rev-vdW-DF2 predicts that Zr2SiAsSe2 [P-4m2] has a volume of the conventional unit cell of 113.9 Å³ and a number of atoms in the cell of 6.

DFT-PBE gives KLiBr3 [R-3c] a cell volume V (hexagonal axes, 30 atoms) of 871.3 Å³.

DFT-r2SCAN gives Y2Ge2O7 [C2/m] a unit cell volume (Z = 2) of 310.9 Å³.

PET-OMat-S (machine-learned potential) predicts that ScInGa2N4 [Cm] has a conventional cell volume (16 atoms) of 179.5 Å³.